{"compound": "zinc tungsten oxide", "space_group": "P2/c, #13", "method": "revPBE", "cell volume V [Å³]": 141.2, "number of atoms in the cell": 12}
{"compound": "BaSrGeS4", "space_group": "P21/m", "method": "PBEsol", "cell volume V (Z = 2) [Å³]": 361.2}